{"compound": "Ag2Al2S3Te", "space_group": "C2", "method": "PBEsol", "unit cell volume [Å³]": 363.0, "number of formula units Z": 2}